Calculated properties

r2SCAN predicts that Ni3MgO6 in Cmmm, no. 65 has a volume per atom of 9.1 A^3/atom.
r2SCAN+rVV10 predicts that AuRbGeSe3 in C2/m, no. 12 has a volume per atom of 30.4 A^3/atom.
r2SCAN+rVV10 predicts that Er5Bi3 in Pnma has a volume per atom of 27.9 A^3/atom.
r2SCAN+U gives AcV3B4O12 in R3, no. 146 a volume per atom of 10.5 A^3/atom.